With r²SCAN, we obtain for the PtB (0001) surface (#166) (top layer Pt, then B) a work function of 4.66 eV. With r²SCAN, we obtain for the (100) surface of Pt4AlSi3 (Pm) (ending in Si over 2 Pt, Si and Al) a work function of 5.11 eV.